Computed values

## KRbAu2 (Fm-3m, No. 225)
PBE+D3 results
conventional cell volume: 484.6 Å³
number of formula units Z: 4

## Ti3Mn2Si3 (Cmcm, No. 63)
r2SCAN results
unit cell volume (32 atoms): 460.8 Å³
volume per atom: 14.40 Å³

## Ti5W3CN3 (Imm2, No. 44)
PBEsol results
cell volume (Z = 2): 292.0 Å³
volume per atom: 12.17 Å³

## Na5As2H (P4mm, No. 99)
PBEsol results
cell volume (8 atoms): 176.5 Å³

## Hf5N4S4 (P2/m, No. 10)
HSE06 results
unit cell volume (13 atoms): 211.1 Å³

## Ni2GeSi (Pmn2_1, No. 31)
PET-OMat-S (machine-learned potential) results
conventional cell volume: 102.9 Å³
number of formula units Z: 2

## YC7I2 (C2/m)
r²SCAN+rVV10 results
volume of the unit cell: 688.0 Å³
number of atoms in the cell: 40

## SiGeC2 (P-4m2, No. 115)
PET-OMAD-S (machine-learned potential) results
conventional cell volume: 44.36 Å³
number of atoms in the cell: 4
volume per atom: 11.09 Å³

## Lu2GeI2 (R-3m)
r2SCAN results
cell volume V (hexagonal axes, 15 atoms): 480.3 Å³

## AlAsO4 (I4_1md, No. 109)
r2SCAN results
unit cell volume (24 atoms): 215.0 Å³

## WRhCu4 (F-43m)
PET-OMAD-S (machine-learned potential) results
unit-cell volume (24 atoms): 290.8 Å³
volume per atom: 12.12 Å³

## Mg3PtH6 (Cmc21)
r2SCAN results
unit cell volume (Z = 4): 384.4 Å³

## CdZnTe2 (P3m1)
PET-OMAD-S (machine-learned potential) results
conventional cell volume: 124.3 Å³
number of formula units Z: 1

## Mg2Sc2Cd3Zn (P-4m2, No. 115)
r²SCAN+SOC results
unit-cell volume (8 atoms): 160.4 Å³

## ZrSe2 (P6_3/mmc, No. 194)
rev-vdW-DF2 results
conventional cell volume: 152.3 Å³
number of atoms in the cell: 6
volume per atom: 25.39 Å³

## Fe5CoRhPd3 (P4mm, No. 99)
PBE results
conventional cell volume (10 atoms): 133.2 Å³
volume per atom: 13.32 Å³

## Sr2Sc2CoO6 (Cmce, No. 64)
PBE+U results
volume of the unit cell (Z = 4): 646.8 Å³

## Sc3Ni2Ga (P4/mmm, No. 123)
MACE-MPA-0 (machine-learned potential) results
unit cell volume: 101.6 Å³
number of atoms in the cell: 6
volume per atom: 16.94 Å³

## Mg2LaNbO6 (C2/m, No. 12)
MACE-MPA-0 (machine-learned potential) results
cell volume (Z = 2): 277.9 Å³
volume per atom: 13.90 Å³

## Al2VO5 (C2/c, No. 15)
r2SCAN results
unit-cell volume: 293.4 Å³
number of formula units Z: 4

## CdSO4 (Cmcm, No. 63)
r²SCAN+D4 results
cell volume (24 atoms): 310.6 Å³

## Sm3SnC (Pm-3m)
PBEsol results
unit cell volume (5 atoms): 121.9 Å³

## CdAl2O4 (P-42m, No. 111)
B3PW91 results
volume of the unit cell: 92.71 Å³
number of atoms in the cell: 7

## Cd3Mg3Se2Te4 (Cm, No. 8)
SevenNet-l3i5 (machine-learned potential) results
unit cell volume: 794.7 Å³
number of formula units Z: 2